Within DFT-r2SCAN, tetragonal Ni₃Pd (space group I4/mmm, No. 139) is found to have a ρ of 9.99 g/cm^3.

Substitutional Te on the Si site (Te(Si)) in melt-quenched amorphous Si₃₆.₃₆N₁₈.₁₈O₄₅.₄₅ (at.%) (site-averaged, E_F at the VBM, chemical potentials from trigonal Te and elemental Si) was studied in DFT-r2SCAN (remark: the same calculation in HSE06 failed its lab check in oxides; a learned potential made the glass), where its ΔH_f of the defect, charge state +2 equals 7.62 eV, its ΔH_f of the defect, charge state +1 equals 6.59 eV, its ΔH_f of the defect, charge state 0 equals 6.55 eV and its ΔH_f of the defect, charge state -1 equals 9.63 eV.